| crystal | symmetry | case | functional | transition level above valence band (+1/0) [eV] | transition level below conduction band (+1/0) [eV] |
|---|---|---|---|---|---|
| ZnAl10O16 | R3m | Al on Zn's site | r²SCAN with HSE06 band edges | 6.33 | 0.08 |